DFT results

Al4GaAgS8 (P-42m); r²SCAN; vibrational contribution to the entropy at 50 K: 38 J/(mol K); vibrational contribution to the entropy at 100 K: 111 J/(mol K); vibrational contribution to the entropy at 200 K: 253 J/(mol K); vibrational contribution to the entropy at 298 K: 364 J/(mol K); vibrational contribution to the entropy at 600 K: 588 J/(mol K); vibrational contribution to the entropy at 1000 K: 763 J/(mol K)
HfBi2 (Pnnm); r2SCAN+rVV10; energy above hull (E_hull): 13 meV atom⁻¹; cohesive energy: 4.12 eV per atom; DOS at the Fermi level: 0.22 per eV per atom; bare Sommerfeld coefficient: 1.56 mJ/(mol K²); density ρ: 12.48 g/cm³; formation enthalpy with spin-orbit coupling: -0.175 eV per atom
Ni3Cs2S4 (P63/mmc); r2SCAN+rVV10; constant-volume heat capacity at 50 K: 66.6 J/(mol K); constant-volume heat capacity at 100 K: 122.4 J/(mol K); constant-volume heat capacity at 200 K: 182.7 J/(mol K); constant-volume heat capacity at 298 K: 203.4 J/(mol K); constant-volume heat capacity at 600 K: 218.7 J/(mol K); constant-volume heat capacity at 1000 K: 222.3 J/(mol K)
NiFe2P2O8 (P21/c); r2SCAN+U; vibrational contribution to the entropy at 50 K: 10 J/(mol K); vibrational contribution to the entropy at 100 K: 48 J/(mol K); vibrational contribution to the entropy at 200 K: 136 J/(mol K); vibrational contribution to the entropy at 298 K: 214 J/(mol K); vibrational contribution to the entropy at 600 K: 393 J/(mol K); vibrational contribution to the entropy at 1000 K: 545 J/(mol K)